{"formula": "Cr3Zn", "sg": "Cmmm", "xc": "SevenNet-0 (machine-learned potential)", "volume of the unit cell [Å³]": 97.15, "number of atoms in the cell": 8}
{"formula": "C3Nb2Zr", "sg": "Immm, #71", "xc": "PET-MAD-S 1.6 (machine-learned potential)", "cell volume [Å³]": 141.3, "number of atoms in the cell": 12}
{"formula": "HgTi", "sg": "P4/mmm, #123", "xc": "r²SCAN", "unit cell volume (2 atoms) [Å³]": 37.20}
{"formula": "Cd5S4Se", "sg": "I4/m, #87", "xc": "MACE-MPA-0 (machine-learned potential)", "unit cell volume (20 atoms) [Å³]": 428.5}
{"formula": "ZrGa2Al", "sg": "P4/mmm", "xc": "PET-MAD-S 1.6 (machine-learned potential)", "unit cell volume (4 atoms) [Å³]": 68.43}
{"formula": "La4Tl3", "sg": "R-3, #148", "xc": "PBEsol", "cell volume (hexagonal axes, 42 atoms) [Å³]": 1264, "volume per atom [Å³]": 30.08}
{"formula": "CsRb3Se2", "sg": "P-4m2, #115", "xc": "r²SCAN", "volume of the conventional unit cell [Å³]": 271.4, "number of formula units Z": 1}
{"formula": "wurtzite AlSb", "sg": "P63mc", "xc": "PBEsol", "volume of the conventional unit cell (Z = 2) [Å³]": 117.3}
{"formula": "CrIn2O8Si", "sg": "Amm2, #38", "xc": "r²SCAN", "unit cell volume (Z = 2) [Å³]": 309.6}
{"formula": "As2PtRb2", "sg": "Cmcm, #63", "xc": "PET-OMat-S (machine-learned potential)", "unit cell volume [Å³]": 651.2, "number of formula units Z": 4, "volume per atom [Å³]": 32.56}
{"formula": "Sc2ZrGa4", "sg": "I4/mmm", "xc": "r²SCAN", "unit cell volume (Z = 2) [Å³]": 261.1, "volume per atom [Å³]": 18.65}
{"formula": "HgMgSe2", "sg": "P-4m2, #115", "xc": "HSE06", "unit cell volume [Å³]": 111.4, "number of formula units Z": 1}
{"formula": "AlIn3N3Sb", "sg": "Pmm2, #25", "xc": "r²SCAN", "unit cell volume (8 atoms) [Å³]": 143.9, "volume per atom [Å³]": 17.99}
{"formula": "FeSiZr", "sg": "Pnma, #62", "xc": "PBE", "unit cell volume (Z = 4) [Å³]": 178.8}
{"formula": "Rb2TlSbCl6", "sg": "Fm-3m", "xc": "PET-OMat-S (machine-learned potential)", "cell volume [Å³]": 1482, "number of formula units Z": 4, "volume per atom [Å³]": 37.06}
{"formula": "MoN2Ta2W", "sg": "P4mm, #99", "xc": "r²SCAN", "cell volume [Å³]": 74.59, "number of formula units Z": 1}
{"formula": "Rb3Ir2H9", "sg": "P63/mmc", "xc": "r²SCAN", "volume of the unit cell (28 atoms) [Å³]": 458.9}
{"formula": "TmMn2Ge2", "sg": "I4/mmm", "xc": "r²SCAN", "volume of the unit cell (10 atoms) [Å³]": 176.3}
{"formula": "AgO2PS2Zn", "sg": "C2, #5", "xc": "PBEsol", "cell volume V [Å³]": 244.3, "number of atoms in the cell": 14, "volume per atom [Å³]": 17.45}
{"formula": "Tb2MgNi9Zn3B3", "sg": "P6/mmm", "xc": "r²SCAN", "unit-cell volume (36 atoms) [Å³]": 447.1}
{"formula": "SnVZr", "sg": "P4/nmm, #129", "xc": "HSE06", "cell volume [Å³]": 115.6, "number of atoms in the cell": 6}
{"formula": "AuPSr2", "sg": "R3m, #160", "xc": "PET-MAD-S 1.6 (machine-learned potential)", "volume of the unit cell (hexagonal axes) [Å³]": 378.8, "number of formula units Z": 3}
{"formula": "CoNiPt2Si8", "sg": "R3m, #160", "xc": "SevenNet-l3i5 (machine-learned potential)", "cell volume V (hexagonal axes) [Å³]": 520.9, "number of atoms in the cell": 36}
{"formula": "Mo2NbTi", "sg": "Imm2, #44", "xc": "PBEsol", "volume of the unit cell (Z = 2) [Å³]": 127.0}
{"formula": "Ga4InN5", "sg": "P3m1, #156", "xc": "r²SCAN", "unit-cell volume [Å³]": 243.4, "number of formula units Z": 2, "volume per atom [Å³]": 12.17}
{"formula": "Al4AsBa2Si3", "sg": "P-4m2, #115", "xc": "SG4", "unit cell volume [Å³]": 215.3, "number of atoms in the cell": 10}
{"formula": "beta′-AgCd", "xc": "PBEsol+U", "cell volume [Å³]": 36.34, "number of atoms in the cell": 2, "volume per atom [Å³]": 18.17}
{"formula": "2H-tungsten(IV) selenide", "xc": "r2SCAN+rVV10", "unit cell volume [Å³]": 124.0, "number of formula units Z": 2, "volume per atom [Å³]": 20.67}
{"formula": "cesium hexachloroselenate(IV)", "sg": "Fm-3m, #225", "xc": "r²SCAN", "unit cell volume (36 atoms) [Å³]": 1125}
{"formula": "CuP2Si", "sg": "I-42d, #122", "xc": "r²SCAN", "conventional cell volume [Å³]": 283.6, "number of atoms in the cell": 16, "volume per atom [Å³]": 17.73}
{"formula": "CNdPRu2", "sg": "Cmcm, #63", "xc": "PBEsol", "unit cell volume (Z = 4) [Å³]": 293.2, "volume per atom [Å³]": 14.66}
{"formula": "KSbZn", "sg": "P-6m2, #187", "xc": "PET-OMat-S (machine-learned potential)", "volume of the unit cell [Å³]": 97.92, "number of atoms in the cell": 3, "volume per atom [Å³]": 32.64}